Calculated properties

- InSbS3 (space group Pnma, no. 62): r2SCAN + SOC undoped Seebeck coefficient (900 K) -589 μV/K
- YNbN2 (space group P63/mmc): r2SCAN + SOC (remark: The undoped crystal's own electrons and holes change the coefficient by 10 μV/K or more up to 10¹⁸ per cm³ at 300 K, up to 10¹⁹ at 600 K and up to 10²⁰ at 900 K, and the second set's often at heavier doping and lower temperature too. Those values hang on the gap, and on giving electrons and holes the same relaxation time. r2SCAN usually makes a gap too narrow. HSE06 gives these bands a gap of 0.35 eV) undoped Seebeck coefficient (a, 300 K) 149 μV/K, undoped Seebeck coefficient (a, 600 K) 100 μV/K, undoped Seebeck coefficient (a, 900 K) 73 μV/K, undoped Seebeck coefficient (c, 300 K) -352 μV/K, undoped Seebeck coefficient (c, 600 K) -292 μV/K, undoped Seebeck coefficient (c, 900 K) -265 μV/K
- Ca3SiO (space group Pnma, no. 62): r2SCAN + SOC (remark: The undoped crystal's own electrons and holes change the coefficient by 10 μV/K or more up to 10¹⁸ per cm³ at 600 K and up to 10¹⁹ at 900 K, and the second set's often at heavier doping and lower temperature too. Those values hang on the gap, and on giving electrons and holes the same relaxation time. r2SCAN usually makes a gap too narrow. HSE06 gives these bands a gap of 0.62 eV) undoped Seebeck coefficient (a, 300 K) -47 μV/K, undoped Seebeck coefficient (a, 600 K) 25 μV/K, undoped Seebeck coefficient (a, 900 K) 42 μV/K
- AgCuAl2Te4 (space group I-42m, no. 121): HSE06 + SOC undoped Seebeck coefficient (900 K) -377 μV/K
- C12H2AgBr2N4 (space group P-1): r2SCAN + SOC (remark: The undoped crystal's own electrons and holes change the coefficient by 10 μV/K or more up to 10¹⁸ per cm³ at 300 K, up to 10²⁰ at 600 K and up to 10²⁰ at 900 K, and the second set's often at heavier doping and lower temperature too. Those values hang on the gap, and on giving electrons and holes the same relaxation time. r2SCAN usually makes a gap too narrow. HSE06 gives these bands a gap of 0.55 eV) undoped Seebeck coefficient (third, 300 K) -202 μV/K, undoped Seebeck coefficient (third, 600 K) -78 μV/K, undoped Seebeck coefficient (third, 900 K) -35 μV/K
- Sr2MgSbAs (space group Cmc21, no. 36): HSE06 + SOC undoped Seebeck coefficient (a, 900 K) -304 μV/K, undoped Seebeck coefficient (c, 900 K) -390 μV/K
- Cu2Ga2TeSe3 (space group C2): r2SCAN + SOC (remark: The undoped crystal's own electrons and holes change the coefficient by 10 μV/K or more up to 10¹⁸ per cm³ at 600 K and up to 10¹⁹ at 900 K, and the second set's often at heavier doping and lower temperature too. Those values, of which some even have their sign reversed, hang on the gap, and on giving electrons and holes the same relaxation time. r2SCAN usually makes a gap too narrow. HSE06 gives these bands a gap of 1.22 eV) undoped Seebeck coefficient (300 K) -657 μV/K, undoped Seebeck coefficient (600 K) -332 μV/K, undoped Seebeck coefficient (900 K) -217 μV/K
- Sn3As2S6 (space group P-3, no. 147): r2SCAN + SOC (remark: The undoped crystal's own electrons and holes change the coefficient by 10 μV/K or more up to 10¹⁸ per cm³ at 600 K and up to 10¹⁹ at 900 K, and the second set's often at heavier doping and lower temperature too. Those values hang on the gap, and on giving electrons and holes the same relaxation time. r2SCAN usually makes a gap too narrow. HSE06 gives these bands a gap of 0.76 eV) undoped Seebeck coefficient (300 K) 254 μV/K, undoped Seebeck coefficient (600 K) 124 μV/K, undoped Seebeck coefficient (900 K) 78 μV/K
- YMoB4 (space group Pbam, no. 55): HSE06 + SOC undoped Seebeck coefficient (300 K) -17 μV/K, undoped Seebeck coefficient (600 K) -17 μV/K, undoped Seebeck coefficient (900 K) -23 μV/K
- YbMg2Sb2 (space group P-3m1): HSE06 + SOC undoped Seebeck coefficient (a, 600 K) -438 μV/K, undoped Seebeck coefficient (a, 900 K) -464 μV/K, undoped Seebeck coefficient (c, 600 K) 284 μV/K, undoped Seebeck coefficient (c, 900 K) -45 μV/K
- Cs2PdC2 (space group P-3m1, no. 164): r2SCAN + SOC undoped Seebeck coefficient (900 K) -49 μV/K
- YCu2ScTe4 (space group P2/m, no. 10): HSE06 + SOC undoped Seebeck coefficient (third, 300 K) 221 μV/K, undoped Seebeck coefficient (third, 600 K) 166 μV/K, undoped Seebeck coefficient (third, 900 K) 125 μV/K
- BaSn2O3 (space group C2/c, no. 15): r2SCAN + SOC undoped Seebeck coefficient (best conducting, 900 K) 496 μV/K, undoped Seebeck coefficient (second, 900 K) -626 μV/K
- Ag2HgSiTe2Se2 (space group C2, no. 5): r2SCAN + SOC (remark: The undoped crystal's own electrons and holes change the coefficient by 10 μV/K or more up to 10¹⁸ per cm³ at 600 K and up to 10¹⁹ at 900 K, and the second set's often at heavier doping and lower temperature too. Those values, of which some even have their sign reversed, hang on the gap, and on giving electrons and holes the same relaxation time. r2SCAN usually makes a gap too narrow. HSE06 gives these bands a gap of 0.88 eV) undoped Seebeck coefficient (best conducting, 300 K) -296 μV/K, undoped Seebeck coefficient (best conducting, 600 K) -251 μV/K, undoped Seebeck coefficient (best conducting, 900 K) -222 μV/K, undoped Seebeck coefficient (second, 300 K) -511 μV/K, undoped Seebeck coefficient (second, 600 K) -277 μV/K, undoped Seebeck coefficient (second, 900 K) -244 μV/K
- Ba2SnTe2S2 (space group P21/m, no. 11): r2SCAN + SOC (remark: The undoped crystal's own electrons and holes change the coefficient by 10 μV/K or more up to 10¹⁸ per cm³ at 900 K, and the second set's often at heavier doping and lower temperature too. Those values hang on the gap, and on giving electrons and holes the same relaxation time. r2SCAN usually makes a gap too narrow. HSE06 gives these bands a gap of 1.30 eV) undoped Seebeck coefficient (best conducting, 600 K) -722 μV/K, undoped Seebeck coefficient (best conducting, 900 K) -559 μV/K, undoped Seebeck coefficient (second, 600 K) 589 μV/K, undoped Seebeck coefficient (second, 900 K) 426 μV/K, undoped Seebeck coefficient (third, 600 K) -86 μV/K, undoped Seebeck coefficient (third, 900 K) -100 μV/K
- chalcopyrite MgGeSb2: HSE06 + SOC undoped Seebeck coefficient (a, 600 K) -204 μV/K, undoped Seebeck coefficient (a, 900 K) -116 μV/K, undoped Seebeck coefficient (c, 600 K) 21 μV/K, undoped Seebeck coefficient (c, 900 K) -14 μV/K
- Y3Pd2Si3 (space group Cmcm, no. 63): r2SCAN + SOC (remark: The undoped crystal's own electrons and holes change the coefficient by 10 μV/K or more up to 10²¹ per cm³ at 300 K, up to 10²¹ at 600 K and up to 10²¹ at 900 K, and the second set's often at heavier doping and lower temperature too. Those values hang on the overlap, and on giving electrons and holes the same relaxation time. HSE06 gives these bands no gap) undoped Seebeck coefficient (a, 600 K) 20 μV/K, undoped Seebeck coefficient (a, 900 K) 30 μV/K, undoped Seebeck coefficient (b, 300 K) -1 μV/K, undoped Seebeck coefficient (b, 600 K) 1 μV/K, undoped Seebeck coefficient (b, 900 K) 3 μV/K
- hexagonal WC (space group P-6m2): HSE06 + SOC undoped Seebeck coefficient (a, 300 K) 1 μV/K, undoped Seebeck coefficient (a, 600 K) 6 μV/K, undoped Seebeck coefficient (a, 900 K) 14 μV/K, undoped Seebeck coefficient (c, 300 K) 4 μV/K, undoped Seebeck coefficient (c, 600 K) 8 μV/K, undoped Seebeck coefficient (c, 900 K) 13 μV/K
- ordered Hg0.5Cd0.5O (space group R-3m, no. 166): r2SCAN + SOC (remark: The undoped crystal's own electrons and holes change the coefficient by 10 μV/K or more up to 10¹⁹ per cm³ at 900 K, and the second set's often at heavier doping and lower temperature too. Those values hang on the gap, and on giving electrons and holes the same relaxation time. r2SCAN usually makes a gap too narrow. HSE06 gives these bands a gap of 1.96 eV) undoped Seebeck coefficient (600 K) -389 μV/K, undoped Seebeck coefficient (900 K) -242 μV/K
- ε-Ag2V4O11 (space group C2/m): HSE06 + SOC undoped Seebeck coefficient (best conducting, 900 K) -687 μV/K, undoped Seebeck coefficient (second, 900 K) 970 μV/K, undoped Seebeck coefficient (third, 900 K) -762 μV/K
- In2Ga3As3S3 (space group Pmm2): r2SCAN + SOC undoped Seebeck coefficient (900 K) -555 μV/K
- Ca3PbH2 (space group Cmcm, no. 63): r2SCAN + SOC (remark: The undoped crystal's own electrons and holes change the coefficient by 10 μV/K or more up to 10¹⁸ per cm³ at 300 K, up to 10¹⁹ at 600 K and up to 10²⁰ at 900 K, and the second set's often at heavier doping and lower temperature too. Those values, of which some even have their sign reversed, hang on the gap, and on giving electrons and holes the same relaxation time. r2SCAN usually makes a gap too narrow. HSE06 gives these bands a gap of 0.26 eV) undoped Seebeck coefficient (300 K) -62 μV/K, undoped Seebeck coefficient (600 K) -77 μV/K, undoped Seebeck coefficient (900 K) -103 μV/K
- NiSiTe (space group Pca21, no. 29): HSE06 + SOC undoped Seebeck coefficient (300 K) 36 μV/K, undoped Seebeck coefficient (600 K) 61 μV/K, undoped Seebeck coefficient (900 K) 70 μV/K
- FeRuTe4 (space group P2/m): r2SCAN + SOC (remark: The undoped crystal's own electrons and holes change the coefficient by 10 μV/K or more up to 10¹⁹ per cm³ at 600 K and up to 10²⁰ at 900 K, and the second set's often at heavier doping and lower temperature too. Those values hang on the gap, and on giving electrons and holes the same relaxation time. r2SCAN usually makes a gap too narrow) undoped Seebeck coefficient (best conducting, 300 K) 294 μV/K, undoped Seebeck coefficient (best conducting, 600 K) 86 μV/K, undoped Seebeck coefficient (best conducting, 900 K) 111 μV/K, undoped Seebeck coefficient (second, 300 K) 507 μV/K, undoped Seebeck coefficient (second, 600 K) 228 μV/K, undoped Seebeck coefficient (second, 900 K) -26 μV/K
- PbSnTe2 (space group R-3m, no. 166): r2SCAN + SOC (remark: The undoped crystal's own electrons and holes change the coefficient by 10 μV/K or more up to 10¹⁸ per cm³ at 300 K, up to 10¹⁹ at 600 K and up to 10²⁰ at 900 K, and the second set's often at heavier doping and lower temperature too. Those values hang on the gap, and on giving electrons and holes the same relaxation time. r2SCAN usually makes a gap too narrow. HSE06 gives these bands a gap of 0.06 eV) undoped Seebeck coefficient (a, 300 K) 14 μV/K, undoped Seebeck coefficient (a, 600 K) 32 μV/K, undoped Seebeck coefficient (a, 900 K) 35 μV/K, undoped Seebeck coefficient (c, 300 K) 14 μV/K, undoped Seebeck coefficient (c, 600 K) 38 μV/K, undoped Seebeck coefficient (c, 900 K) 42 μV/K
- NiP2Se6 (space group C2, no. 5): r2SCAN + SOC (remark: The undoped crystal's own electrons and holes change the coefficient by 10 μV/K or more up to 10¹⁸ per cm³ at 300 K, up to 10²⁰ at 600 K and up to 10²¹ at 900 K, and the second set's often at heavier doping and lower temperature too. Those values, of which some even have their sign reversed, hang on the gap, and on giving electrons and holes the same relaxation time. r2SCAN usually makes a gap too narrow. HSE06 gives these bands a gap of 0.56 eV) undoped Seebeck coefficient (third, 300 K) -405 μV/K, undoped Seebeck coefficient (third, 600 K) -272 μV/K, undoped Seebeck coefficient (third, 900 K) -199 μV/K
- GaGeSe (space group R-3m, no. 166): HSE06 + SOC undoped Seebeck coefficient (a, 600 K) -442 μV/K, undoped Seebeck coefficient (a, 900 K) -304 μV/K, undoped Seebeck coefficient (c, 600 K) -347 μV/K, undoped Seebeck coefficient (c, 900 K) -253 μV/K
- IrAs3 (space group Im-3): r2SCAN + SOC (remark: The undoped crystal's own electrons and holes change the coefficient by 10 μV/K or more up to 10¹⁸ per cm³ at 600 K and up to 10¹⁸ at 900 K, and the second set's often at heavier doping and lower temperature too. Those values hang on the gap, and on giving electrons and holes the same relaxation time. r2SCAN usually makes a gap too narrow. HSE06 gives these bands a gap of 0.78 eV) undoped Seebeck coefficient (300 K) 554 μV/K, undoped Seebeck coefficient (600 K) 251 μV/K, undoped Seebeck coefficient (900 K) 162 μV/K
- Sr2CaTe3 (space group P-3m1, no. 164): r2SCAN + SOC undoped Seebeck coefficient (a, 900 K) -289 μV/K
- Cs2SiP2 (space group Ibam, no. 72): r2SCAN + SOC undoped Seebeck coefficient (a, 900 K) -592 μV/K, undoped Seebeck coefficient (b, 900 K) -373 μV/K, undoped Seebeck coefficient (c, 900 K) 29 μV/K
- AuAsSe (space group Pca21): HSE06 + SOC undoped Seebeck coefficient (a, 600 K) 156 μV/K, undoped Seebeck coefficient (a, 900 K) 160 μV/K, undoped Seebeck coefficient (b, 600 K) -182 μV/K, undoped Seebeck coefficient (b, 900 K) -192 μV/K, undoped Seebeck coefficient (c, 600 K) -313 μV/K, undoped Seebeck coefficient (c, 900 K) -210 μV/K
- Ba2ZrS4 (space group I4/mmm): r2SCAN + SOC (remark: The undoped crystal's own electrons and holes change the coefficient by 10 μV/K or more up to 10¹⁹ per cm³ at 900 K, and the second set's often at heavier doping and lower temperature too. Those values, of which some even have their sign reversed, hang on the gap, and on giving electrons and holes the same relaxation time. r2SCAN usually makes a gap too narrow. HSE06 gives these bands a gap of 1.35 eV) undoped Seebeck coefficient (600 K) -502 μV/K, undoped Seebeck coefficient (900 K) -377 μV/K